Computed values

MnRb2Br5 [I4mm, No. 107] was studied in r²SCAN+U+rVV10, where its m*_DOS (electrons) equals 2.9 m0, its effective conduction band density of states (300 K) equals 1.2e+20 per cm³, its energy separation to the next conduction band of the same spin equals 4.00 eV, its separation between the spin-up and spin-down conduction band minima equals 2.74 eV, its valence-band hole effective mass equals 1.7 m0 and its DOS effective mass m*_DOS (holes) equals 2.8 m0.

C18H34N4O10U [P-1, No. 2] was studied in r²SCAN+rVV10, where its m*_DOS (electrons) equals 34 m0, its effective conduction band density of states (300 K) equals 4.9e+21 per cm³, its energy separation to the next conduction band equals 0.01 eV, its valence-band hole effective mass equals 5.8 m0, its DOS effective mass m*_DOS (holes) equals 5.5 m0 and its effective valence band density of states (300 K) equals 3.3e+20 per cm³.

BaPt(CN)4·4H2O [C2/c, No. 15] was studied in r²SCAN+rVV10, where its m*_DOS (electrons) equals 1.8 m0, its effective conduction band density of states (300 K) equals 6e+19 per cm³, its energy separation to the next conduction band equals 2.74 eV, its valence-band hole effective mass equals 0.40 m0, its DOS effective mass m*_DOS (holes) equals 3.6 m0 and its effective valence band density of states (300 K) equals 1.7e+20 per cm³.

Ba2Zn2As3 [C2/m] was studied in r²SCAN+rVV10, where its m*_DOS (electrons) equals 1.1 m0, its effective conduction band density of states (300 K) equals 3e+19 per cm³, its energy separation to the next conduction band equals 0.11 eV, its valence-band hole effective mass equals 0.46 m0, its DOS effective mass m*_DOS (holes) equals 1.2 m0 and its effective valence band density of states (300 K) equals 3.4e+19 per cm³.

Y2BaF8 [I-42m, No. 121] was studied in r2SCAN, where its m*_DOS (electrons) equals 0.56 m0, its effective conduction band density of states (300 K) equals 1.1e+19 per cm³, its energy separation to the next conduction band equals 1.06 eV, its DOS effective mass m*_DOS (holes) equals 36 m0, its effective valence band density of states (300 K) equals 5.5e+21 per cm³ and its VB1–VB2 splitting equals 0.00 eV.

UY2K3S6 [C2/m, No. 12] was studied in r²SCAN+rVV10, where its m*_DOS (electrons) equals 0.75 m0, its effective conduction band density of states (300 K) equals 1.6e+19 per cm³, its energy separation to the next conduction band of the same spin equals 0.45 eV, its separation between the spin-up and spin-down conduction band minima equals 0.17 eV, its valence-band hole effective mass equals 12 m0 and its DOS effective mass m*_DOS (holes) equals 8.4 m0.

Within r²SCAN+rVV10, C14H15NOS [Pc, No. 7] is found to have a m*_DOS (electrons) of 4.0 m0, an effective conduction band density of states (300 K) of 2e+20 per cm³, an energy separation to the next conduction band of 0.00 eV, a valence-band hole effective mass of 6.6 m0, a DOS effective mass m*_DOS (holes) of 5.5 m0 and an effective valence band density of states (300 K) of 3.3e+20 per cm³.

CsNpO5C [P6_3/mmc, No. 194] was studied in r2SCAN, where its m*_DOS (electrons) equals 22 m0, its effective conduction band density of states (300 K) equals 2.7e+21 per cm³, its energy separation to the next conduction band of the same spin equals 0.00 eV, its DOS effective mass m*_DOS (holes) equals 27 m0, its effective valence band density of states (300 K) equals 3.5e+21 per cm³ and its VB1–VB2 splitting in the spin channel of the VBM equals 0.00 eV.

LaTaN2S [P4mm] was studied in r2SCAN, where its m*_DOS (electrons) equals 0.79 m0, its effective conduction band density of states (300 K) equals 1.8e+19 per cm³, its energy separation to the next conduction band equals 1.63 eV, its valence-band hole effective mass equals 1.7 m0, its DOS effective mass m*_DOS (holes) equals 4.2 m0 and its effective valence band density of states (300 K) equals 2.2e+20 per cm³.

ScY2Na3S6 [C2/m, No. 12] was studied in r2SCAN, where its m*_DOS (electrons) equals 1.4 m0, its effective conduction band density of states (300 K) equals 4.2e+19 per cm³, its energy separation to the next conduction band equals 0.36 eV, its valence-band hole effective mass equals 0.94 m0, its DOS effective mass m*_DOS (holes) equals 1.9 m0 and its effective valence band density of states (300 K) equals 6.4e+19 per cm³.

HfLi2F6 [P-31m, No. 162] was studied in r2SCAN, where its m*_DOS (electrons) equals 11 m0, its effective conduction band density of states (300 K) equals 9.5e+20 per cm³, its energy separation to the next conduction band equals 0.03 eV, its valence-band hole effective mass equals 6.4 m0, its DOS effective mass m*_DOS (holes) equals 10 m0 and its effective valence band density of states (300 K) equals 8.2e+20 per cm³.

Within r²SCAN+rVV10, BiIn2Se4 [I4/m] is found to have a m*_DOS (electrons) of 2.6 m0, an effective conduction band density of states (300 K) of 1.1e+20 per cm³, an energy separation to the next conduction band of the same spin of 0.61 eV, a valence-band hole effective mass of 2.2 m0, a DOS effective mass m*_DOS (holes) of 3.0 m0 and an effective valence band density of states (300 K) of 1.3e+20 per cm³.

Au2K2Rb2O [Immm, No. 71] was studied in r2SCAN, where its m*_DOS (electrons) equals 0.69 m0, its effective conduction band density of states (300 K) equals 1.4e+19 per cm³, its energy separation to the next conduction band equals 0.92 eV, its valence-band hole effective mass equals 8.7 m0, its DOS effective mass m*_DOS (holes) equals 14 m0 and its effective valence band density of states (300 K) equals 1.3e+21 per cm³.

Ti2MgO5 [Cmcm, No. 63] was studied in r2SCAN, where its m*_DOS (electrons) equals 2.9 m0, its effective conduction band density of states (300 K) equals 1.3e+20 per cm³, its energy separation to the next conduction band equals 0.30 eV, its valence-band hole effective mass equals 2.1 m0, its DOS effective mass m*_DOS (holes) equals 3.5 m0 and its effective valence band density of states (300 K) equals 1.7e+20 per cm³.

ScDyO2Se [P2_1/m, No. 11] was studied in r2SCAN, where its m*_DOS (electrons) equals 1.3 m0, its effective conduction band density of states (300 K) equals 3.6e+19 per cm³, its energy separation to the next conduction band equals 0.00 eV, its valence-band hole effective mass equals 0.77 m0, its DOS effective mass m*_DOS (holes) equals 2.1 m0 and its effective valence band density of states (300 K) equals 7.5e+19 per cm³.

Within r²SCAN+rVV10, MnMgRbTe3 [P2_1/m, No. 11] is found to have a m*_DOS (electrons) of 2.9 m0, an effective conduction band density of states (300 K) of 1.3e+20 per cm³, an energy separation to the next conduction band of the same spin of 0.02 eV, a valence-band hole effective mass of 0.86 m0, a DOS effective mass m*_DOS (holes) of 1.2 m0 and an effective valence band density of states (300 K) of 3.2e+19 per cm³.